We ran RPBE on BaSr2O3 (P-3m1, trigonal) and found that its unit cell volume (Z = 1) is 117.7 Å³.

We ran PBE+U on Na2CoGaF7 (Imma, orthorhombic) and found that its conventional cell volume is 577.3 Å³, its number of atoms in the cell is 44 and its volume per atom is 13.12 Å³.

We ran PET-OMat-S (machine-learned potential) on PdNi2Sn4 (C2/m) and found that its unit-cell volume (14 atoms) is 269.7 Å³ and its volume per atom is 19.26 Å³.

We ran r²SCAN on Ti2TaMoCu2 (P4mm, tetragonal) and found that its unit cell volume (6 atoms) is 89.70 Å³ and its volume per atom is 14.95 Å³.

We ran PBEsol on CsMgH3 (R-3m, rhombohedral) and found that its conventional cell volume (hexagonal axes, Z = 9) is 720.6 Å³.

When ZrAuIn (F-43m, cubic) is calculated with r²SCAN, the unit-cell volume is 275.5 Å³, the number of formula units Z is 4 and the volume per atom is 22.96 Å³.

When hexagonal Li3Sb (P63/mmc) is calculated with PBEsol, the conventional cell volume (Z = 2) is 155.3 Å³.

When In (Im-3m) is calculated with r²SCAN, the unit-cell volume (2 atoms) is 52.59 Å³.

We ran BEEF-vdW on ordered VS1.25Te0.75 (P3m1, trigonal) and found that its unit cell volume is 265.0 Å³ and its number of atoms in the cell is 12.

When Se4O9 (R-3, rhombohedral) is calculated with MACE-MPA-0+D3(BJ) (machine-learned potential), the unit-cell volume (hexagonal axes, 78 atoms) is 1039 Å³.

We ran PBEsol on Rb2AgAuSe2 (P-6m2, hexagonal) and found that its conventional cell volume is 172.5 Å³, its number of formula units Z is 1 and its volume per atom is 28.74 Å³.

When LaPdAg2 (R3m, rhombohedral) is calculated with r²SCAN, the conventional cell volume (hexagonal axes, 12 atoms) is 269.5 Å³ and the volume per atom is 22.46 Å³.

When Mg2CdCaS4 (Cm, monoclinic) is calculated with r²SCAN, the unit-cell volume (16 atoms) is 405.2 Å³ and the volume per atom is 25.32 Å³.

When SrCrReO6 (P312, trigonal) is calculated with r²SCAN, the cell volume is 121.1 Å³ and the number of atoms in the cell is 9.

When pyrochlore indium digermanate is calculated with r²SCAN, the unit-cell volume is 923.1 Å³, the number of atoms in the cell is 88 and the volume per atom is 10.49 Å³.

We ran r²SCAN on Zr4Ru5Ga (P4/mmm, tetragonal) and found that its unit-cell volume is 165.8 Å³ and its number of formula units Z is 1.